Simulation summary

Al2 Si2 Y1 in No. 164 / DFT (r2SCAN) / optical reflectivity R at 450 nm 47 % / optical reflectivity R at 550 nm 46 % / optical reflectivity R at 633 nm 44 % / optical reflectivity R at 650 nm 45 %
LaY2Ni3In3 in Amm2 / DFT (r2SCAN) / optical reflectivity R at 450 nm 49 % / optical reflectivity R at 550 nm 54 % / optical reflectivity R at 633 nm 56 % / optical reflectivity R at 650 nm 56 %